Simulation summary

Task: estimate the r²SCAN result for cubic Fe<sub>4</sub>AlSi<sub>3</sub> in Im-3m, #229.
Answer: magnetic moment 0.00 μB/formula unit

Q: What does r²SCAN give for epsilon-Cu<sub>3</sub>Sb in Pmmn, #59?
A: The magnetic moment is 0.00 μB/formula unit.

Q: What does r²SCAN give for YGa3N4 in Cm?
A: The magnetic moment is 0.00 μB/formula unit.

Q: What does PBE give for Heusler FeCo<sub>2</sub>Si?
A: The magnetic moment is 5.30 μB/formula unit.

Task: estimate the r²SCAN result for triclinic Ba<sub>2</sub>Fe<sub>2</sub>O<sub>5</sub> in P1, #1.
Answer: magnetic moment 0.00 μB/formula unit

Task: estimate the r²SCAN result for monoclinic Ba<sub>2</sub>Mg<sub>3</sub>F<sub>10</sub> in C2/m, #12.
Answer: magnetic moment 0.00 μB/formula unit

Q: What does r2SCAN+rVV10 give for tetragonal Er<sub>2</sub>SnTe in I4<sub>1</sub>/amd, #141 (remark: 4f moments left out)?
A: The magnetic moment is 0.00 μB/formula unit.

Task: estimate the AM05 result for L10 FePt in P4/mmm, #123.
Answer: magnetic moment 3.20 μB/formula unit